Calculations on La₃CI₂ (space group #12) with r2SCAN+rVV10 yield a volume of the unit cell of 709.9 Å³ and a number of formula units Z of 4.
With LDA, we obtain for Fe2Ga (space group P-3m1) a unit-cell volume of 34.17 Å³, a number of atoms in the cell of 3 and a volume per atom of 11.39 Å³.
With r2SCAN, we obtain for BeWO₄ (space group #216) a unit-cell volume (Z = 4) of 476.4 Å³.
With HSE06, we obtain for Sc₃PtIn₂ (space group #123) a unit-cell volume (Z = 1) of 125.9 Å³.
Calculations on (NH₄)₈(BrO₄)(IO₄)₇ (space group #5) with HSE06+D3 yield a cell volume (Z = 2) of 1773 Å³ and a volume per atom of 11.08 Å³.
With r2SCAN, we obtain for Zr₂RuPtSb₂ (space group #160) a cell volume (hexagonal axes) of 382.7 Å³, a number of formula units Z of 3 and a volume per atom of 21.26 Å³.
Calculations on Ba5Sb4 (space group Cmce) with PBEsol yield a volume of the conventional unit cell (36 atoms) of 1420 Å³ and a volume per atom of 39.46 Å³.
With PBEsol, we obtain for RbHS (space group #63) a volume of the unit cell (Z = 4) of 297.8 Å³ and a volume per atom of 24.82 Å³.
With SCAN+rVV10, we obtain for In₂TiCl₆ (space group #164) a unit cell volume (Z = 1) of 229.4 Å³.
With r2SCAN, we obtain for TiRu₂O₆ (space group #136) a cell volume V (18 atoms) of 190.1 Å³.
Calculations on ZrGaH₃ (space group #63) with PBEsol yield a unit cell volume of 202.9 Å³ and a number of formula units Z of 4.
With HSE06, we obtain for CaTaO₃ (space group #127) a cell volume of 122.8 Å³ and a number of formula units Z of 2.
Calculations on Ca2FeN2 (space group C2/m) with r2SCAN yield a unit cell volume of 312.0 Å³ and a number of atoms in the cell of 20.
Calculations on CsHSO4 (space group P21/c) with SevenNet-0 (machine-learned potential) yield a conventional cell volume (28 atoms) of 490.5 Å³ and a volume per atom of 17.52 Å³.
With r2SCAN, we obtain for CoAl₂ (space group #62) a unit cell volume of 153.6 Å³ and a number of formula units Z of 4.
With PBEsol, we obtain for Ta₂WMo₂ (space group #107) a unit cell volume (10 atoms) of 161.5 Å³.
Calculations on TiCu₂Al₂ (space group #139) with SCAN+rVV10 yield a unit cell volume of 138.2 Å³ and a number of formula units Z of 2.
Calculations on Cu₅GaAl₂ (space group #139) with r2SCAN yield a unit cell volume (16 atoms) of 199.9 Å³ and a volume per atom of 12.49 Å³.
Calculations on ScIrFeB₂ (space group #119) with PBEsol yield a conventional cell volume of 111.7 Å³ and a number of atoms in the cell of 10.
Calculations on Cs₂RbBiF₆ (space group #225) with LDA yield a unit cell volume (Z = 4) of 871.5 Å³ and a volume per atom of 21.79 Å³.
With r2SCAN, we obtain for Sr₄Zn₃Ge (space group #25) a volume of the conventional unit cell (Z = 1) of 246.9 Å³.
Calculations on Hg₂SnGeP₄ (space group #82) with SevenNet-0 (machine-learned potential) yield a unit-cell volume of 396.3 Å³ and a number of atoms in the cell of 16.
With r2SCAN, we obtain for Ni₁₄RuZn₅N₄ (space group #83) a cell volume V of 254.6 Å³, a number of atoms in the cell of 24 and a volume per atom of 10.61 Å³.
Calculations on Au₃In (space group #221) with HISS yield a conventional cell volume of 73.06 Å³, a number of atoms in the cell of 4 and a volume per atom of 18.26 Å³.
Calculations on ScPt₂Hg (space group #123) with WC yield a conventional cell volume (Z = 1) of 68.22 Å³ and a volume per atom of 17.05 Å³.
Calculations on Gd2O2S (space group I4/mmm) with MACE-MPA-0+D3(BJ) (machine-learned potential) yield a unit cell volume (10 atoms) of 170.0 Å³.
Calculations on Sc₂Te₃ (space group #70) with HSE06 yield a unit cell volume of 2413 Å³, a number of atoms in the cell of 80 and a volume per atom of 30.16 Å³.
With LDA, we obtain for Pb₂SeTe (space group #123) a volume of the unit cell of 121.1 Å³, a number of atoms in the cell of 4 and a volume per atom of 30.26 Å³.
Calculations on WMoS₃Se (space group #156) with PET-OMAD-S+D3(BJ) (machine-learned potential) yield a unit cell volume of 101.6 Å³, a number of atoms in the cell of 6 and a volume per atom of 16.94 Å³.
With r2SCAN+rVV10, we obtain for K4BeSb2 (space group R-3m) a unit cell volume (hexagonal axes, Z = 3) of 833.9 Å³.
With r2SCAN, we obtain for Fe₃Ni₂Cu₃ (space group #123) a unit-cell volume (Z = 1) of 91.20 Å³.
With r2SCAN+D3(BJ), we obtain for montroydite (HgO) (space group #62) a cell volume (8 atoms) of 129.8 Å³.